Computed values

With DFT-r2SCAN, we obtain for tetragonal Ti<sub>2</sub>TaIn (P4/mmm) a min. optical phonon freq. at Γ (imag. as negative) of 120.1 cm-1.

Calculations on SrCaZnTeO6 (Cm) with DFT-r2SCAN yield a min. optical phonon freq. at Γ (imag. as negative) of 31.38 cm-1, a mean clamped-ion dielectric constant of 3.905 and an orientationally averaged refractive index in the long-wavelength limit of 1.976.